Task: estimate the r2SCAN result for BaSbO2Cl (space group Cmcm, no. 63) (at T = 600 K).
Answer: lattice thermal conductivity (a) 1.6 W/(m K), lattice thermal conductivity (b) 0.90 W/(m K) and lattice thermal conductivity (c) 3.7 W/(m K)

Task: estimate the r2SCAN+U result for CaNi(AsO4)(OH) (space group P212121, no. 19) (at T = 300 K).
Answer: lattice thermal conductivity (a) 3.7 W/(m K), lattice thermal conductivity (b) 3.3 W/(m K) and lattice thermal conductivity (c) 4.1 W/(m K)

Task: estimate the r2SCAN+rVV10 result for the zinc indium fluoride Zn3In2F8 (space group C2/m, no. 12) (at T = 300 K).
Answer: lattice thermal conductivity (c) 2.2 W/(m K)

Q: What does r2SCAN give for SrHf(BO3)2 (space group R-3, no. 148) (at T = 600 K)?
A: The lattice thermal conductivity is 2.6 W/(m K), the isotopically pure lattice thermal conductivity is 2.6 W/(m K), the lattice thermal conductivity in 100 nm grains is 2.2 W/(m K), the lattice thermal diffusivity is 0.90 mm²/s, the isochoric heat capacity is 2.91 MJ/(m³ K) and the heat capacity weighted anharmonic linewidth percent of frequency is 4.4.

Q: What does r2SCAN give for AgMgP2O7 (space group C2, no. 5) (at T = 600 K)?
A: The lattice thermal conductivity is 1.8 W/(m K), the isotopically pure lattice thermal conductivity is 1.8 W/(m K), the lattice thermal conductivity in 100 nm grains is 1.7 W/(m K), the lattice thermal diffusivity is 0.58 mm²/s, the isochoric heat capacity is 3.15 MJ/(m³ K) and the heat capacity weighted anharmonic linewidth percent of frequency is 6.3.

Q: What does r2SCAN+rVV10 give for LiZnPSe4 (space group I-4, no. 82) (at T = 600 K)?
A: The lattice thermal conductivity (a) is 1.1 W/(m K), the lattice thermal conductivity (b) is 1.1 W/(m K) and the lattice thermal conductivity (c) is 1.4 W/(m K).

Q: What does r2SCAN give for AlSnSbO6 (space group P-31c) (at 300 K)?
A: The lattice thermal conductivity is 25 W/(m K), the isotopically pure lattice thermal conductivity is 25 W/(m K), the lattice thermal conductivity in 100 nm grains is 12 W/(m K), the lattice thermal diffusivity is 9.2 mm²/s, the isochoric heat capacity is 2.71 MJ/(m³ K) and the heat capacity weighted anharmonic linewidth percent of frequency is 0.65.

Task: estimate the r2SCAN result for Li6CuB4O10 (space group P-1, no. 2) (at T = 300 K).
Answer: lattice thermal conductivity (a) 4.0 W/(m K), lattice thermal conductivity (b) 3.7 W/(m K) and lattice thermal conductivity (c) 3.6 W/(m K)

Q: What does r2SCAN give for Rb2CaP2O6 (space group R-3m, no. 166) (at T = 300 K)?
A: The lattice thermal conductivity (a) is 2.5 W/(m K), the lattice thermal conductivity (b) is 2.5 W/(m K) and the lattice thermal conductivity (c) is 1.9 W/(m K).

Q: What does r2SCAN give for CdSO4·H2O (space group P21/c, no. 14) (at T = 300 K)?
A: The lattice thermal conductivity (a) is 1.9 W/(m K), the lattice thermal conductivity (b) is 1.6 W/(m K) and the lattice thermal conductivity (c) is 1.2 W/(m K).

Task: estimate the r2SCAN+U result for CrSnO(BO3) (space group Pnma) (at 300 K).
Answer: lattice thermal conductivity 9.7 W/(m K), isotopically pure lattice thermal conductivity 9.9 W/(m K), lattice thermal conductivity in 100 nm grains 4.6 W/(m K), lattice thermal diffusivity 4.2 mm²/s, isochoric heat capacity 2.30 MJ/(m³ K) and heat capacity weighted anharmonic linewidth percent of frequency 1.2

Task: estimate the r2SCAN result for BaNbSbO6 (space group P-31c, no. 163) (at T = 600 K).
Answer: lattice thermal conductivity (a) 2.4 W/(m K), lattice thermal conductivity (b) 2.4 W/(m K) and lattice thermal conductivity (c) 1.3 W/(m K)

Q: What does r2SCAN+rVV10 give for Sr3TaP3O (space group Pnma, no. 62) (at T = 300 K)?
A: The lattice thermal conductivity is 4.2 W/(m K), the isotopically pure lattice thermal conductivity is 4.3 W/(m K), the lattice thermal conductivity in 100 nm grains is 2.3 W/(m K), the lattice thermal diffusivity is 3.0 mm²/s, the isochoric heat capacity is 1.42 MJ/(m³ K) and the heat capacity weighted anharmonic linewidth percent of frequency is 1.7.

Q: What does r2SCAN+rVV10 give for CuGaTeSe (space group Cc) (at 300 K)?
A: The lattice thermal conductivity (a) is 8.7 W/(m K), the lattice thermal conductivity (b) is 8.3 W/(m K) and the lattice thermal conductivity (c) is 9.1 W/(m K).

Task: estimate the r2SCAN result for SrGeN2 (space group C2/c) (at 300 K).
Answer: lattice thermal conductivity (a) 4.1 W/(m K), lattice thermal conductivity (b) 4.0 W/(m K) and lattice thermal conductivity (c) 2.2 W/(m K)

Task: estimate the r2SCAN result for KAlP4O12 (space group C2/m, no. 12) (at T = 600 K).
Answer: lattice thermal conductivity (b) 1.1 W/(m K)